Within rVV10, PdSiS$_3$ [C2/m, monoclinic] (uniaxially strained by -2.25% along [010]) is found to have an energy relative to the unstrained cell of 4.447 meV/atom and a uniaxial stress, positive in tension of -2.979 GPa.